{"formula": "NiIn2S4", "sg": "C2/m", "xc": "hybrid DFT (HSE06)", "magnetic moment per atom [μ_B/atom]": 0.00}